Simulation summary

GaMnCu2Te4 (I-42m, #121) by r²SCAN+rVV10 (remark: metallic, and in good metals electrons carry most of the heat) → B/G 3.69, longitudinal wave velocity 3.56 km s⁻¹, transverse sound velocity 1.59 km s⁻¹, Debye-averaged speed of sound 1.79 km s⁻¹, ΘD 178 K, amorphous limit of the lattice thermal conductivity 0.42 W/(m K)
Co8LaP5 (Pmmn, #59) by r2SCAN meta-GGA → D(EF) 0.41 per eV per atom
non-crystalline Hf-Si-O-N (cation ratio Hf:Si = 74:26, N/(N+O) = 0.11) by r²SCAN+rVV10 (remark: a learned potential made the glass; this method failed its lab check; its conductivities tend to be low) → vibrational thermal conductivity at 100 K in the Allen–Feldman model 0.342 W/(m K), vibrational thermal conductivity at 150 K in the Allen–Feldman model 0.464 W/(m K), vibrational thermal conductivity at 200 K in the Allen–Feldman model 0.559 W/(m K), vibrational thermal conductivity at 250 K in the Allen–Feldman model 0.630 W/(m K), vibrational thermal conductivity at 400 K in the Allen–Feldman model 0.752 W/(m K), vibrational thermal conductivity at 500 K in the Allen–Feldman model 0.792 W/(m K)
LiBO2 (C2/c) by r²SCAN+D3(BJ) → lowest optical-branch frequency at the BZ center (negative for an imaginary mode) 151.5 cm^-1
SnCdMg4S6 (P2/m, #10) by HSE12s → average volume per atom 19 Å³/atom
Pt2Pd5Fe4 (C2/m, #12) by r2SCAN meta-GGA → theoretical fundamental gap including spin–orbit effects 0.00 eV
SrAlGeF (P4/nmm), holes by HSE06 + SOC → S at carrier concentration 1e+18 cm⁻³ and T = 600 K 51 μV/K, S at carrier concentration 1e+19 cm⁻³ and T = 600 K 54 μV/K, S at carrier concentration 1e+20 cm⁻³ and T = 600 K 80 μV/K, S at carrier concentration 1e+21 cm⁻³ and T = 600 K 63 μV/K
Be4Po3Se (Pmn2_1, #31) by HSE06+D3 → E_form -0.3 eV/atom
TiCe2Rb2Se6 (C2/m, #12) by r²SCAN+rVV10 → average volume per atom 32 Å³/atom
CrFeCoO4 (Imma, #74), at 300 K by r²SCAN+U → lattice contribution to the thermal conductivity along a within one grain of size 100 nm 11 W/(m K), κL ∥ b (within one 100 nm grain) 15 W/(m K), lattice contribution to the thermal conductivity along c within one grain of size 100 nm 11 W/(m K)
LaBiCu2O2S2 (P4mm), O on S's site, site 1b at 0.5 0.5 0.83, in the growth that favours it most by r²SCAN with HSE06 band edges → defect formation energy at the valence band maximum (q = 0) 1.26 eV, defect formation energy at the valence band maximum (q = -2) 4.96 eV
Al2Ga2Sb3P7 (Imm2, #44) by SevenNet-0 (machine-learned potential) → lowest optical-branch frequency at the BZ center (negative for an imaginary mode) 38.59 cm^-1